formula	symmetry	theory	total magnetic moment per atom [μB/atom]
NaBe₄P₃	No. 38	r2SCAN+rVV10	0.00